Calculated properties

Task: estimate the DFT-r2SCAN result for Na3AgC4 (space group R-3m, rhombohedral).
Answer: unit cell volume (hexagonal axes, Z = 3) 448.8 Å³

Task: estimate the DFT-r2SCAN result for LaLuB4C4 (space group P4/m, tetragonal).
Answer: unit cell volume (Z = 1) 107.3 Å³

Q: What does SG4 give for PbHg2ZnTe4 (space group I-4)?
A: The unit cell volume is 567.3 Å³ and the number of formula units Z is 2.

Task: estimate the DFT-r2SCAN result for Cd3ZnTe4 (space group R3m, rhombohedral).
Answer: unit cell volume (hexagonal axes) 807.1 Å³ and number of formula units Z 3

Task: estimate the DFT (LDA) result for BST 50/50 (BaSrTi2O6) (space group Fm-3m, cubic).
Answer: unit cell volume 477.1 Å³ and number of atoms in the cell 40

Task: estimate the DFT-r2SCAN result for NdNiGe2 (space group Cmcm, orthorhombic).
Answer: unit cell volume (16 atoms) 296.6 Å³ and volume per atom 18.54 Å³

Q: What does SOGGA give for Ru4Ga (space group I4/m, tetragonal)?
A: The unit cell volume (Z = 2) is 133.8 Å³.

Q: What does DFT-PBEsol give for ordered Mg0.2Cd0.8S (space group I-4m2, tetragonal)?
A: The unit cell volume (20 atoms) is 486.5 Å³.

Task: estimate the r2SCAN+rVV10 result for Y3CuAs2O2 (space group P21/c, monoclinic).
Answer: unit cell volume (32 atoms) 573.1 Å³ and volume per atom 17.91 Å³

Q: What does DFT (LDA) give for MgCdIn4S8 (space group F-43m, cubic)?
A: The unit cell volume is 1248 Å³ and the number of atoms in the cell is 56.

Q: What does DFT-r2SCAN give for TaMnNiRh5 (space group Pmmm, orthorhombic)?
A: The unit cell volume is 110.6 Å³ and the number of atoms in the cell is 8.

Task: estimate the SevenNet-l3i5 (machine-learned potential) result for IrRu3 (space group P63/mmc, hexagonal).
Answer: unit cell volume 112.7 Å³ and number of atoms in the cell 8

Q: What does DFT-r2SCAN give for LiHgPb2 (space group P4/mmm, tetragonal)?
A: The unit cell volume is 199.6 Å³ and the number of atoms in the cell is 8.

Task: estimate the DFT-PBEsol result for Ba5Se4Te (space group Immm).
Answer: unit cell volume 728.7 Å³ and number of formula units Z 2

Task: estimate the DFT-r2SCAN result for Pa3Ge (space group P42/n, tetragonal).
Answer: unit cell volume 765.4 Å³ and number of formula units Z 8

Task: estimate the r2SCAN+U result for FePO4 (space group P63).
Answer: unit cell volume (Z = 2) 211.4 Å³ and volume per atom 17.62 Å³

Task: estimate the revPBE result for copper (Cu).
Answer: unit cell volume 49.57 Å³, number of atoms in the cell 4 and volume per atom 12.39 Å³

Task: estimate the DFT-HSE06 result for Zr5Zn2C3 (space group R-3m).
Answer: unit cell volume (hexagonal axes) 491.2 Å³ and number of formula units Z 3

Task: estimate the DFT-r2SCAN result for Bi2Ge2O7 (space group C2/m, monoclinic).
Answer: unit cell volume (Z = 2) 325.2 Å³ and volume per atom 14.78 Å³

Task: estimate the mBEEF result for Zr6PdSi2 (space group P-62m, hexagonal).
Answer: unit cell volume 177.4 Å³ and number of formula units Z 1

Q: What does MS2 give for cubic GeTe (space group Fm-3m)?
A: The unit cell volume (8 atoms) is 204.2 Å³.

Q: What does DFT-PBE give for CSi3 (space group P3m1, trigonal)?
A: The unit cell volume is 60.32 Å³ and the number of atoms in the cell is 4.

Task: estimate the DFT-PBE result for B2 CoAl (space group Pm-3m).
Answer: unit cell volume 23.19 Å³, number of atoms in the cell 2 and volume per atom 11.60 Å³

Q: What does DFT-r2SCAN give for Cs2K3AgO2Te (space group P-4m2, tetragonal)?
A: The unit cell volume (Z = 1) is 308.2 Å³.

Q: What does DFT-r2SCAN give for SrPd5Si2 (space group Immm)?
A: The unit cell volume is 275.4 Å³ and the number of atoms in the cell is 16.

Q: What does DFT-HSE06 give for BaV2O2F8 (space group P-1, triclinic)?
A: The unit cell volume is 822.9 Å³ and the number of atoms in the cell is 39.

Task: estimate the MACE-MPA-0+D3(BJ) (machine-learned potential) result for ordered Al0.25In0.75O (space group Amm2, orthorhombic).
Answer: unit cell volume 272.4 Å³, number of atoms in the cell 16 and volume per atom 17.03 Å³

Q: What does DFT-r2SCAN give for ditantalum pentoxide (Ta2O5) (space group Cmmm, orthorhombic)?
A: The unit cell volume is 193.0 Å³, the number of formula units Z is 2 and the volume per atom is 13.79 Å³.

Task: estimate the r2SCAN+rVV10 result for clinometaborite (metaboric acid).
Answer: unit cell volume (48 atoms) 403.2 Å³

Task: estimate the DFT-r2SCAN result for SiPN3 (space group P21, monoclinic).
Answer: unit cell volume (10 atoms) 112.1 Å³ and volume per atom 11.21 Å³

Task: estimate the DFT-PBEsol result for MoZrN2 (space group P-6m2).
Answer: unit cell volume 42.79 Å³ and number of atoms in the cell 4

Q: What does DFT-PBE give for L12 Ni3Pt?
A: The unit cell volume is 48.80 Å³ and the number of atoms in the cell is 4.